Ba3AgIn in Cmcm | r²SCAN+rVV10 | volume: 41.4 Å³/atom
diphosphorus pentaselenide in Fdd2 | BLYP (remark: doubtful: it includes the strain energy of another functional's geometry) | heat of formation: 0.05 eV atom⁻¹
Hf3ZrO8 in P1, evaluated at temperature T = 600 K | r2SCAN | lattice thermal conductivity along the a axis: 4.4 W/m·K | b-axis lattice thermal conductivity: 5.1 W/m·K | κ_lat (c axis): 4.7 W/m·K
RbAg2SbS4 in P3221 | r2SCAN | heat of formation: -0.50 eV atom⁻¹
boron thiophosphate in I222 | r²SCAN+rVV10 | modulus of elasticity in shear: 10 GPa | Young's modulus E: 25 GPa
BaSc2S4 in Pnma, evaluated at temperature T = 600 K | r2SCAN | grain-interior phonon thermal conductivity parallel to a at 100 nm grain size: 1.1 W/m·K | phonon thermal conductivity in the b direction inside one 100 nm grain: 2.3 W/m·K | c-axis lattice thermal conductivity of a single 100 nm grain: 1.0 W/m·K
Ba4Ag2Mn2O2(AsO3)(AsO4)3 in P1 | r²SCAN+U shifted to the HSE06 gap | n (λ = 589 nm, E at 4° to c): 1.90 | index of refraction at 589 nm for light polarized almost perpendicular to the ac-plane: 1.97 | refractive index at 589 nm for light polarized almost perpendicular to the bc plane: 1.99
Ru4Ir5 in I4/mmm | r2SCAN | volume: 13.9 Å³/atom
NaV2Cl6 in C2/m | r²SCAN+U | CIELAB lightness: 39 | a* value: -3 | color parameter b*: 0.00 | chroma C*: 3
Gd6RuSi2S14 in P3 | r2SCAN | S 3p orbital occupancy per atom: 4.6 | S 3p-band center vs. VBM (occupied states): -3.23 eV
In3GaP2As2 in Amm2 | r2SCAN | calculated bandgap: 0.45 eV
molysite (iron(III) chloride) in R-3 | r²SCAN+U+rVV10 | 11 component of the elastic stiffness tensor in Voigt notation: 59.2 GPa | 12 component of the elastic stiffness tensor in Voigt notation: 18.9 GPa | 13 component of the elastic stiffness tensor in Voigt notation: 4.6 GPa | 33 component of the elastic stiffness tensor in Voigt notation: 26.9 GPa | 44 component of the elastic stiffness tensor in Voigt notation: 5.8 GPa | 14 component of the elastic stiffness tensor in Voigt notation: 0.0 GPa
Na3Ba3P2Sb in P-62m | PBEsol (remark: doubtful) | total (electronic + ionic) dielectric constant: 23.0
Sr4Ir6O19 in I23 | r2SCAN | calculated energy gap including spin-orbit interaction: 0.00 eV
K2NaBP2 in C2/m | r²SCAN+rVV10 | calculated bandgap: 2.11 eV
YAu2Mg2 in I4/mmm | r2SCAN | N(E) within ~0.2 eV of E_F: 0.499 states/eV per atom | ħω_p (directional average): 6.073 eV | unscreened plasma energy in the basal plane: 6.165 eV | ω_p ∥ c: 5.884 eV | ρ_0λ averaged over transport directions: 10.57 10⁻¹⁶ Ω m² | in-plane ρ_0 × λ (⊥ c): 10.13 10⁻¹⁶ Ω m²
SrSb2Te4 in R-3m | HSE06 | calculated bandgap: 0.79 eV
AgTi2Te4 in P2/m | r²SCAN+rVV10 | plasma frequency: 1.69 eV | square root of the mean-square Fermi velocity: 2.35 ×10⁵ m/s | ρ·λ: 46.2 ×10⁻¹⁶ Ω m² | minimum plasma energy ħω_p: 0.53 eV | largest principal value of ω_p: 2.18 eV | resistivity–mean free path product along the best axis: 30.1 ×10⁻¹⁶ Ω m²
YSc3O6 in Ia-3 | r2SCAN | frequency of the strongest IR mode: 399 cm-1 | maximum IR mode intensity: 2525 km/mol | sum of IR intensities: 10279 km/mol | highest longitudinal-optic (LO) polar mode frequency: 702 cm-1
Im-3m Ir3Ge7 (110)/F-43m AlSb (110) junction | r²SCAN+rVV10 | closest atomic contact across the interface: 2.42 Å | interface dipole: 0.13 eV
Li2TeF6 in P-31m | LDA | calculated bandgap: 4.13 eV
TiV3Sb2(PO4)6 in P1 | r²SCAN+U | 24 component of the elastic stiffness tensor in Voigt notation: 1.9 GPa | 25 component of the elastic stiffness tensor in Voigt notation: 4.2 GPa | 26 component of the elastic stiffness tensor in Voigt notation: 1.3 GPa | 34 component of the elastic stiffness tensor in Voigt notation: 2.8 GPa | 35 component of the elastic stiffness tensor in Voigt notation: -1.3 GPa | 36 component of the elastic stiffness tensor in Voigt notation: 3.1 GPa
Sr10CuFe4O20 in I4/m | r²SCAN+U | net magnetic moment μ: 0.43 μB/atom
LiGaHfCl6 in P-31c | r²SCAN+rVV10 | m_e* in the ab plane: 1.4 mₑ | effective electron mass in the c direction: 0.91 mₑ